With optB86b-vdW, we obtain for Lu3InS (Pm-3m) a cell volume V of 123.2 Å³ and a number of formula units Z of 1.
With r²SCAN+D3(BJ), we obtain for rhombohedral ZnIn2GeO6 (R3) a unit cell volume (hexagonal axes) of 332.1 Å³ and a number of formula units Z of 3.
Calculations on orthorhombic HgF2 (Pnma) with r2SCAN meta-GGA yield a unit-cell volume (12 atoms) of 155.5 Å³.
Calculations on orthorhombic Pb4S3Se (Pmmn) with DFT (PBEsol) yield a unit cell volume of 509.7 Å³, a number of formula units Z of 2 and a volume per atom of 31.86 Å³.
With r²SCAN+rVV10, we obtain for monoclinic Bi2CrSbS6 (P21/c) a volume of the unit cell of 936.8 Å³, a number of atoms in the cell of 40 and a volume per atom of 23.42 Å³.
Calculations on trigonal Sr3P2 (P-3m1) with PET-OMAD-S (machine-learned potential) yield a volume of the conventional unit cell of 148.0 Å³ and a number of atoms in the cell of 5.
With WC, we obtain for rhombohedral PdMg (R-3m) a cell volume V (hexagonal axes, 6 atoms) of 97.08 Å³ and a volume per atom of 16.18 Å³.
With DFT (PBEsol), we obtain for cubic La3YSc4O12 (Im-3m) a cell volume (Z = 2) of 515.9 Å³.
With PET-OMAD-S (machine-learned potential), we obtain for monoclinic InAl6 (C2/m) a unit cell volume of 246.2 Å³ and a number of formula units Z of 2.
With DFT-LDA, we obtain for orthorhombic Au2GeSSe2 (Cmc21) (remark: doubtful: it relaxed to a cell whose proportions differ from the given one's by over 8%) a unit cell volume of 567.7 Å³ and a number of atoms in the cell of 24.
With r²SCAN+rVV10, we obtain for hexagonal NaCuTe (P-6m2) a unit cell volume (Z = 1) of 72.69 Å³ and a volume per atom of 24.23 Å³.
Calculations on cubic CaLaCu2 (Fm-3m) with r2SCAN meta-GGA yield a conventional cell volume (Z = 4) of 368.3 Å³.
With r2SCAN meta-GGA, we obtain for LiSc2O3 (C2/m) a conventional cell volume (Z = 6) of 375.8 Å³.
With r2SCAN meta-GGA, we obtain for Zr3Te4S (R-3m) a unit cell volume (hexagonal axes, Z = 3) of 676.6 Å³.
With PET-OMat-S (machine-learned potential), we obtain for EuPd3B (Pm-3m) a unit-cell volume of 83.46 Å³, a number of formula units Z of 1 and a volume per atom of 16.69 Å³.
With DFT (PBE), we obtain for YInN2 (I41/amd) a conventional cell volume of 223.3 Å³ and a number of formula units Z of 4.